DFT results

Crystal	Space group	System	Functional	Remark	Result
CaInF5	C2/c	interstitial H, in the growth that favours it most	r2SCAN with HSE06 band edges	-	charge-state +1 formation energy (E_F at the VB maximum) -3.65 eV; charge-state 0 formation energy (E_F at the VB maximum) 1.43 eV; charge-state -1 formation energy (E_F at the VB maximum) 7.42 eV
InAlP2	I-42d	P on In's site, in the growth that favours it most	r2SCAN with HSE06 band edges	-	charge-state +2 formation energy (E_F at the VB maximum) -0.17 eV; charge-state +1 formation energy (E_F at the VB maximum) 0.75 eV; charge-state 0 formation energy (E_F at the VB maximum) 2.04 eV; charge-state -1 formation energy (E_F at the VB maximum) 4.04 eV; charge-state -2 formation energy (E_F at the VB maximum) 6.42 eV
TbHo3S6	P21/m	Tb self-interstitial, at the allowed chemical potentials that minimize its formation energy	r2SCAN with HSE06 band edges	further charges may be stable	charge-state +3 formation energy (E_F at the VB maximum) -3.19 eV; charge-state +2 formation energy (E_F at the VB maximum) -1.64 eV; charge-state +1 formation energy (E_F at the VB maximum) 0.10 eV; charge-state 0 formation energy (E_F at the VB maximum) 1.96 eV
TbBi2O4Br	P4/mmm	Sn substitutional on Bi, at the allowed chemical potentials that minimize its formation energy	r2SCAN with HSE06 band edges	-	charge-state 0 formation energy (E_F at the VB maximum) 1.27 eV; charge-state -1 formation energy (E_F at the VB maximum) 2.88 eV
Te2O3F2	P-1	C on O's site, site 2i at 0.01 0.87 0.7, in the growth that favours it most	r2SCAN+rVV10 with HSE06 band edges	further charges may be stable	charge-state -2 formation energy (E_F at the VB maximum) 10.07 eV
KH4F5	I41/a	Li interstitial, at the allowed chemical potentials that minimize its formation energy	r2SCAN with HSE06 band edges	further charges may be stable	charge-state +1 formation energy (E_F at the VB maximum) -4.03 eV
Nb2Pd3Se8	Pbam	N substitutional on Se, at (0.03, 0.84, 0), Wyckoff 4g, synthesis conditions most conducive to this defect	r2SCAN with HSE06 band edges	-	charge-state +1 formation energy (E_F at the VB maximum) 2.45 eV; charge-state -1 formation energy (E_F at the VB maximum) 3.16 eV
LiAuF4	C2/c	O on F's site, site 8f at 0.11 0.1 0.68, in the growth that favours it most	r2SCAN with HSE06 band edges	-	charge-state 0 formation energy (E_F at the VB maximum) 2.12 eV; charge-state -1 formation energy (E_F at the VB maximum) 5.69 eV
diamminemagnesium chloride (Mg(NH3)2Cl2)	C2/m	missing H atom, Wyckoff position 8j (0.19, 0.4, 0.86), chemical potentials set by the decomposition products	r2SCAN+rVV10 with HSE06 band edges	The perfect crystal gains by a distortion that a defect or a carrier set off in another calculation, so it is probably unstable at 0 K, and these numbers are for the undistorted form	charge-state +1 formation energy (E_F at the VB maximum) 1.09 eV; charge-state 0 formation energy (E_F at the VB maximum) 2.20 eV; charge-state -1 formation energy (E_F at the VB maximum) 5.46 eV
half-Heusler TaCoSn	-	As substitutional on Sn, at the allowed chemical potentials that minimize its formation energy	r2SCAN with HSE06 band edges	further charges may be stable	charge-state +1 formation energy (E_F at the VB maximum) -1.07 eV; charge-state 0 formation energy (E_F at the VB maximum) 0.43 eV
CdS	P63mc	S vacancy, site 2b at 1/3 2/3 0.29, in the growth that favours it most	r2SCAN+rVV10 with HSE06 band edges	-	charge-state +2 formation energy (E_F at the VB maximum) -0.93 eV
Ta3N5	Cmcm	Co on Ta's site, site 4c at 0 0.2 0.25, in equilibrium with the phases into which the crystal would decompose	r2SCAN with HSE06 band edges	further charges may be stable	charge-state +2 formation energy (E_F at the VB maximum) 2.32 eV; charge-state -1 formation energy (E_F at the VB maximum) 6.25 eV; charge-state -2 formation energy (E_F at the VB maximum) 7.20 eV; charge-state -3 formation energy (E_F at the VB maximum) 8.53 eV
KAgO	I4/mmm	Ag self-interstitial, at the allowed chemical potentials that minimize its formation energy	r2SCAN with HSE06 band edges	-	charge-state +1 formation energy (E_F at the VB maximum) 0.44 eV; charge-state 0 formation energy (E_F at the VB maximum) 1.46 eV; charge-state -1 formation energy (E_F at the VB maximum) 3.57 eV
AgScP2Se6	P-31c	N on Se's site, in the growth that favours it most	r2SCAN+rVV10 with HSE06 band edges	-	charge-state 0 formation energy (E_F at the VB maximum) 2.38 eV; charge-state -1 formation energy (E_F at the VB maximum) 2.52 eV
barium metatantalate (BaTa2O6)	P-31m	Mo substitutional on Ta, at the allowed chemical potentials that minimize its formation energy	r2SCAN with HSE06 band edges	further charges may be stable	charge-state +1 formation energy (E_F at the VB maximum) -2.34 eV; charge-state -1 formation energy (E_F at the VB maximum) 5.10 eV; charge-state -2 formation energy (E_F at the VB maximum) 9.87 eV
SrGaTaO5	C2/c	Ga-on-Sr antisite, at the allowed chemical potentials that minimize its formation energy	r2SCAN with HSE06 band edges	-	charge-state +1 formation energy (E_F at the VB maximum) -1.11 eV; charge-state 0 formation energy (E_F at the VB maximum) 2.40 eV; charge-state -1 formation energy (E_F at the VB maximum) 5.63 eV